- C₇H₈ClN₃O₄ (Cc): r2SCAN+rVV10 bulk modulus divided by modulus of rigidity 2.33, longitudinal speed of sound 3.75 km/s, transverse sound velocity 1.96 km/s, average acoustic velocity 2.19 km/s, Debye temperature TD 304 K, κ_min 0.92 W m-1 K-1
- Pt₄Si₃Y₂Zn (P4̄m2): r2SCAN (remark: metallic, and in good metals electrons carry most of the heat) bulk modulus divided by modulus of rigidity 4.69, longitudinal speed of sound 4.40 km/s, transverse sound velocity 1.79 km/s, average acoustic velocity 2.03 km/s, Debye temperature TD 233 K, κ_min 0.66 W m-1 K-1
- Mn5W(PO4)6 (P1): r2SCAN+U bulk modulus divided by modulus of rigidity 2.59, longitudinal speed of sound 6.31 km/s, transverse sound velocity 3.19 km/s, average acoustic velocity 3.58 km/s, Debye temperature TD 457 K, κ_min 1.3 W m-1 K-1
- Ru₄Sc₃Ti (P4/mmm): r2SCAN (remark: metallic, and in good metals electrons carry most of the heat) bulk modulus divided by modulus of rigidity 2.35, longitudinal speed of sound 5.84 km/s, transverse sound velocity 3.04 km/s, average acoustic velocity 3.40 km/s, Debye temperature TD 404 K, κ_min 1.1 W m-1 K-1
- Cr₄Ir₅V (P4/mmm): r2SCAN (remark: metallic, and in good metals electrons carry most of the heat) bulk modulus divided by modulus of rigidity 1.80, longitudinal speed of sound 5.21 km/s, transverse sound velocity 2.95 km/s, average acoustic velocity 3.28 km/s, Debye temperature TD 408 K, κ_min 1.1 W m-1 K-1
- Y8CuZn2 (C2/m): r2SCAN (remark: metallic, and in good metals electrons carry most of the heat) bulk modulus divided by modulus of rigidity 2.33, longitudinal speed of sound 3.96 km/s, transverse sound velocity 2.07 km/s, average acoustic velocity 2.31 km/s, Debye temperature TD 230 K, κ_min 0.50 W m-1 K-1
- As₂BaSi₂ (P4₂mc): r2SCAN+rVV10 bulk modulus divided by modulus of rigidity 1.53, longitudinal speed of sound 4.93 km/s, transverse sound velocity 2.91 km/s, average acoustic velocity 3.22 km/s, Debye temperature TD 329 K, κ_min 0.70 W m-1 K-1
- BaSr3Ge2 (Pmc21): r2SCAN bulk modulus divided by modulus of rigidity 1.71, longitudinal speed of sound 3.47 km/s, transverse sound velocity 1.99 km/s, average acoustic velocity 2.21 km/s, Debye temperature TD 201 K, κ_min 0.39 W m-1 K-1